First-principles data

* Na₃CdF₆ (R3̄): r2SCAN E_above_hull 34 meV per atom, cohesive energy per atom 3.45 eV atom⁻¹, total density of states (TDOS) at EF 0.66 per eV per atom, Sommerfeld parameter γ from the bare DOS at EF 15.5 mJ/(mol K²), mass per unit volume 3.37 g/cm^3
* Co₂Ni₃Al₂ (C2/m): PBEsol+DMFT electronic heat capacity coefficient 45.045 mJ/(mol K²)
* SnS₂ (Fd3̄m): r2SCAN constant-volume heat capacity at 50 K 15.6 J/(mol K), constant-volume heat capacity at 100 K 38.1 J/(mol K), constant-volume heat capacity at 200 K 60.9 J/(mol K), constant-volume heat capacity at 298 K 67.8 J/(mol K), constant-volume heat capacity at 600 K 72.9 J/(mol K), constant-volume heat capacity at 1000 K 74.1 J/(mol K); vs experiment: SnS2 (P-3m1): heat capacity 70.1 J/(mol K) (298.15 K)
* Ti₃CoIr₂GaAl₂ (Amm2): r2SCAN E_above_hull 58 meV per atom, cohesive energy per atom 5.57 eV atom⁻¹, total density of states (TDOS) at EF 0.35 per eV per atom, Sommerfeld parameter γ from the bare DOS at EF 7.38 mJ/(mol K²), mass per unit volume 9.00 g/cm^3, ΔHf (incl. SOC) -0.786 eV atom⁻¹